According to r2SCAN, orthorhombic ZrLaO2 (P21212) has a volume of the conventional unit cell (Z = 20) of 1430 Å³ and a volume per atom of 17.88 Å³.
According to PBE, Pr9V4B (P63/mmc) has a volume of the conventional unit cell (Z = 2) of 756.3 Å³.
According to MACE-MPA-0 (machine-learned potential), trigonal CuNiCo4 (P3m1) has a unit cell volume (6 atoms) of 66.42 Å³.
At the PBEsol level, rhombohedral CdZnC2O6 (R-3) shows a unit cell volume (hexagonal axes) of 310.8 Å³ and a number of formula units Z of 3.
At the PET-OMat-S (machine-learned potential) level, rhombohedral AlGaP2 (R3m) shows a unit-cell volume (hexagonal axes) of 250.5 Å³, a number of atoms in the cell of 12 and a volume per atom of 20.87 Å³.
At the r2SCAN+U level, orthorhombic Mo2La2O7 (Pnnm) shows a cell volume of 294.6 Å³ and a number of atoms in the cell of 22.
At the PBEsol level, cubic SmKB12 (Fm-3m) shows a conventional cell volume (Z = 4) of 569.0 Å³ and a volume per atom of 10.16 Å³.
At the r2SCAN level, orthorhombic Fe2Sc3Ge3 (Cmcm) shows a cell volume of 546.6 Å³, a number of atoms in the cell of 32 and a volume per atom of 17.08 Å³.
At the r2SCAN level, tetragonal CuNiGe (P4/nmm) shows a unit-cell volume of 77.58 Å³ and a number of atoms in the cell of 6.
At the r2SCAN level, tetragonal AlAgSiSe4 (I-4) shows a unit cell volume of 346.1 Å³, a number of atoms in the cell of 14 and a volume per atom of 24.72 Å³.
At the r2SCAN+rVV10 level, monoclinic Ag3RbTe2 (C2/m) shows a cell volume (Z = 4) of 676.1 Å³ and a volume per atom of 28.17 Å³.
At the PBEsol level, orthorhombic NiFe2Co3 (Pmm2) shows a unit-cell volume of 64.13 Å³ and a number of formula units Z of 1.
At the PET-OMAD-S (machine-learned potential) level, Ba2Sr2SeTe3 (Cmmm) shows a conventional cell volume of 599.0 Å³ and a number of atoms in the cell of 16.
According to r2SCAN, cubic BeTe (F-43m) has a unit cell volume (8 atoms) of 181.1 Å³.
At the r2SCAN level, hexagonal PtYbAs (P63/mmc) shows a volume of the conventional unit cell of 245.5 Å³, a number of atoms in the cell of 12 and a volume per atom of 20.46 Å³.
At the r2SCAN+U+rVV10 level, triclinic Pd2NiO5 (P-1) shows a volume of the unit cell (80 atoms) of 858.4 Å³.
According to r2SCAN+rVV10, rhombohedral MoNb5TaTi (R3m) has a unit-cell volume (hexagonal axes, Z = 3) of 416.6 Å³ and a volume per atom of 17.36 Å³.
According to PET-OMAD-S (machine-learned potential), monoclinic CuAg7 (C2/m) has a unit cell volume (Z = 2) of 256.0 Å³ and a volume per atom of 16.00 Å³.
At the r2SCAN level, hexagonal Pt3CrSi2 (P-62m) shows a cell volume of 263.5 Å³, a number of formula units Z of 3 and a volume per atom of 14.64 Å³.
At the EAM (force field) level, trigonal NiCoMo (P3m1) shows a conventional cell volume (3 atoms) of 39.13 Å³.
At the PET-OMat-S (machine-learned potential) level, rhombohedral CrTa2HfC3 (R3m) shows a unit-cell volume (hexagonal axes) of 253.7 Å³, a number of formula units Z of 3 and a volume per atom of 12.08 Å³.
At the PET-OMat-S (machine-learned potential) level, RhCu5 (P4/mmm) shows a volume of the unit cell of 73.62 Å³, a number of atoms in the cell of 6 and a volume per atom of 12.27 Å³.
According to r2SCAN, tetragonal RuHfZr4 (P4/mmm) has a volume of the unit cell (6 atoms) of 126.4 Å³.
According to HSEsol, tetragonal AlLiSiTe4 (I-4) has a unit cell volume of 433.9 Å³, a number of formula units Z of 2 and a volume per atom of 30.99 Å³.
At the r2SCAN level, MgZr2In (I4/mmm) shows a unit cell volume (8 atoms) of 174.6 Å³ and a volume per atom of 21.83 Å³.
According to SevenNet-l3i5 (machine-learned potential), tetragonal NiPd2CoFe4 (I4/mmm) has a unit cell volume (Z = 2) of 200.7 Å³.
According to r2SCAN, tetragonal Ni4Co3 (I4/mmm) has a unit-cell volume (14 atoms) of 148.3 Å³.
According to rMS-RPBEl, trigonal TiNa2F6 (P-31m) has a unit-cell volume (9 atoms) of 127.5 Å³ and a volume per atom of 14.17 Å³.
At the HSE06+D3 level, tetragonal CaSb2F12 (P-4m2) shows a volume of the conventional unit cell of 244.8 Å³, a number of atoms in the cell of 15 and a volume per atom of 16.32 Å³.
According to PBE+D3(BJ), MgO has a volume of the unit cell of 76.72 Å³ and a number of atoms in the cell of 8.
According to r2SCAN, monoclinic Y3LuO6 (C2) has a volume of the conventional unit cell (80 atoms) of 1173 Å³.
At the r2SCAN level, Li2PdTe (Fm-3m) shows a cell volume V (Z = 4) of 264.0 Å³.